Task: estimate the DFT (r2SCAN) result for Ga3Ni8Mn4Ge in #166.
Answer: volume 12.0 Å³ per atom

Q: What does r2SCAN+rVV10 give for Au(100) [Fm-3m] on top of ZnF2(110) [P4_2/mnm] (remark: this method failed a lab check: work of separation)?
A: The work of separation is 0.514 J/m².

Q: What does r2SCAN+rVV10 give for La2PS in #123?
A: The resistivity times mean free path along worst axis is 20.5 ×10⁻¹⁶ Ω m².

Q: What does DFT (r2SCAN) give for Ni3Co4V2 in #12?
A: The states at the Fermi level per eV per atom of its element (V 3d) is 0.88, the states at the Fermi level per eV per atom of its element (Co 3d) is 1.02 and the states at the Fermi level per eV per atom of its element (Ni 3d) is 0.70.

Task: estimate the r2SCAN+U+rVV10 result for MoAg2KCl8 in #2.
Answer: field gradient Vzz (Mo) -10.2 ×10²¹ V/m², field gradient's asymmetry (Mo) 0.42, quadrupole coupling size (Mo) 5.42 MHz and highest NQR line (Mo) 1.58 MHz

Task: estimate the DFT (r2SCAN) result for the 189Os Mössbauer spectrum of V2Os2Al in I4/mmm.
Answer: isomer shift against a source of ¹⁸⁹Ir (Os) -0.54 mm/s

Q: What does diffusion Monte Carlo on cohesion (with LDA's fixed nodes) give for α-TeO2 in P41212?
A: The cohesive energy by diffusion Monte Carlo is 3.52 eV per atom.
As measured, it has a cohesive energy of 3.57 eV per atom (heats of formation).

Task: estimate the DFT-PBEsol result for Sc4CoZnAlGa in R3m (1 + 1 superlattice).
Answer: density 4.762 g/cm³, mean distance to the nearest neighbour 2.765 Å, lattice constant a 4.632 Å, lattice constant c 22.57 Å, mean distance from Ga to its 14 nearest neighbours 3.030 Å and mean distance from Al to its 14 nearest neighbours 3.012 Å

Task: estimate the r2SCAN+rVV10 result for C12H11CdCl2N5O3 in #2.
Answer: distance to the next valence band 0.06 eV

Q: What does DFT (r2SCAN) give for Ag4Mg6Y in #187?
A: The formation energy is -0.15 eV per atom.

Task: estimate the DFT (r2SCAN) result for IrSc2Ge in #11.
Answer: reflectance (450 nm) 46 %, reflectance (550 nm) 51 %, reflectance (633 nm) 50 % and reflectance (650 nm) 51 %

Task: estimate the DFT (r2SCAN) result for CuSrRaO3 in #12.
Answer: mean spins with what they induce (Cu) 0.53 μB

Task: estimate the r2SCAN+rVV10 result for Cs2LiRhCl6 in P-3m1.
Answer: volume 26.0 Å³ per atom

Q: What does r2SCAN+rVV10 give for AuTeBr7 in P-1?
A: The volume is 33.8 Å³ per atom.

Task: estimate the r2SCAN+rVV10 with HSE06 band edges result for P63/mcm Ti5Si3(10-10) on C2/c Bi2Ti4O11(100) (remark: this method failed a lab check: a barrier's change between two metals on one substrate).
Answer: electron barrier 0.47 eV and hole barrier 3.09 eV

Task: estimate the r2SCAN+rVV10 result for InZn2AgS4 in #121.
Answer: computed band gap 1.51 eV
Experiment gives Ag0.5In0.5ZnS2 (alloy) an optical gap of 1.95 eV (solid solution of ZnS and AgInS2).

Q: What does r2SCAN+rVV10 give for Sn2BaTl2S4 in #12?
A: The field gradient Vzz (Sn) is -12.3 ×10²¹ V/m² and the field gradient's asymmetry (Sn) is 0.24.

Q: What does DFT (r2SCAN) give for LaPd2P2 in I4/mmm?
A: The bulk modulus is 132 GPa.

Q: What does DFT (r2SCAN) give for gamma-lithium orthovanadate?
A: The energy above hull is 5 meV/atom, the cohesive energy is 5.14 eV/atom and the density is 2.63 g/cm³.

Task: estimate the r2SCAN+rVV10 result for A15 AlV3.
Answer: formation energy -0.17 eV per atom

Q: What does r2SCAN+rVV10 give for C10H16Cl2N2O4 in #14?
A: The distance to the next valence band is 0.00 eV.

Q: What does DFT (r2SCAN) give for CdRbAsO4 in #11?
A: The electrons per atom (filled shells, Rb 4p) is 6.0, the band centre from the valence band top (filled shells, Rb 4p) is -8.63 eV, the electrons per atom (filled shells, Cd 4d) is 9.9, the band centre from the valence band top (filled shells, Cd 4d) is -6.12 eV, the electrons per atom (filled shells, As 4s) is 0.5 and the band centre from the valence band top (filled shells, As 4s) is -7.60 eV.

Task: estimate the DFT (r2SCAN) result for FeCoB in P4/mbm.
Answer: formation energy -0.21 eV per atom

Q: What does hybrid DFT (HSE06) give for MnZnF4 in P-1 (remark: not the ground state)?
A: The elastic Debye temperature is 382.4 K.